First-principles data

[hybrid DFT (HSE06)] FeNbTa2Zr2 (C2/m, no. 12): average DOS within approximately ±0.4 eV of the Fermi level = 0.562 states/eV per atom
[hybrid DFT (HSE06)] W2MoH3 (Cmcm, no. 63): average DOS within approximately ±0.4 eV of the Fermi level = 0.305 states/eV per atom, G_VRH = 169.7 GPa, VRH-averaged elastic modulus E = 431.6 GPa, highest Γ-point phonon frequency of the simulation cell = 1085 cm^-1, formation energy referenced to the P63/mmc phases of WH and MoH = -1.929 meV/atom, Hill-averaged Poisson ratio = 0.272
[optB88-vdW] Al4Ir5RuMo2 (I4/mmm, no. 139), +1.6% [100] uniaxial strain, lateral dimensions fixed: average DOS within approximately ±0.4 eV of the Fermi level = 0.331 states/eV per atom
[HISS] Ga3Au4Sb3 (P3m1, no. 156), In replacing Au (site 3 of 4), substituted fraction x = 1/12: average DOS within approximately ±0.4 eV of the Fermi level = 0.300 states/eV per atom
[DFT (r2SCAN)] Al4AuAgCa6 (I4/mmm, no. 139): average DOS within approximately ±0.4 eV of the Fermi level = 0.509 states/eV per atom
[DFT (r2SCAN)] RuCl2Br (Cc, no. 9), neutral Ru vacancy defect, supercell of 32 atoms: average DOS within approximately ±0.4 eV of the Fermi level = 0.720 states/eV per atom
[AM05] Ta2Nb2CN3 (P-3m1): average DOS within approximately ±0.4 eV of the Fermi level = 0.381 states/eV per atom
[TM] AgAu2Nb (Cm, no. 8), neutral Au self-interstitial, supercell of 36 atoms: average DOS within approximately ±0.4 eV of the Fermi level = 0.499 states/eV per atom
[HSEsol] SnHfS2Te2 (P-3m1, no. 164), neutral Sn-on-Te antisite, supercell of 24 atoms: average DOS within approximately ±0.4 eV of the Fermi level = 0.392 states/eV per atom
[DFT (r2SCAN)] L12 Ni3Ge, Mo replacing Ge, Mo doping level: 11.1%: average DOS within approximately ±0.4 eV of the Fermi level = 0.613 states/eV per atom
[v2-sregTM] PdIr2CoSi2Ge2 (Pm, no. 6), superlattice, 1/1 stacking: average DOS within approximately ±0.4 eV of the Fermi level = 0.323 states/eV per atom
[hybrid DFT (HSE06)] Mo15Ta (Pm-3m, no. 221): average DOS within approximately ±0.4 eV of the Fermi level = 0.448 states/eV per atom, G_VRH = 140.3 GPa, VRH-averaged elastic modulus E = 361.8 GPa, elastic constant C11 = 529.3 GPa, elastic constant C12 = 164.4 GPa, Hill-averaged Poisson ratio = 0.289
[MVS] NbZr4C2N3 (R3m, no. 160): average DOS within approximately ±0.4 eV of the Fermi level = 0.259 states/eV per atom
[MS1] MnAl2Ge (Cmcm), no spin (remark: doubtful: it relaxed to a cell whose proportions differ from the given one's by over 8%): average DOS within approximately ±0.4 eV of the Fermi level = 0.534 states/eV per atom, E − EFM (FM-initialized reference) = 151.9 meV per Mn atom
[hybrid DFT (HSE06)] FeScGe (P4/nmm, no. 129), neutral Sc vacancy defect, supercell of 24 atoms: average DOS within approximately ±0.4 eV of the Fermi level = 0.291 states/eV per atom, spin polarization P close to the Fermi level = -39.71 %, total magnetic moment per cell = 23.32 μB, max. atomic spin moment ms = 3.187 μB
[DFT (PBEsol)] Mg4Ca5SrBa6 (C2/m, no. 12): average DOS within approximately ±0.4 eV of the Fermi level = 1.229 states/eV per atom, formation energy referenced to the Immm phases of Ba3Sr3Mg2 and Ba3Ca3Mg2 = -0.400 meV/atom